Calculated properties

| compound | space group | case | theory | result |
|---|---|---|---|---|
| NaS2 | I-42d | (001) surface, ending in 2 S over Na, 2 S and 2 Na | r2SCAN | surface energy 0.29 J/m2 |
| CsSc$_5$Hf$_2$Te$_{12}$ | C2/m | - | r²SCAN+rVV10 | net moment 0.00 μB/atom |
| HgV$_4$Cl$_8$ | C2/m | - | HSE06 | sizes of the largest moments within atomic spheres (V) 2.50 μB |
| Si64Se | P-43m | - | r2SCAN | mean Bader charge (Si) 0.01 e; mean Bader charge (Se) -0.76 e |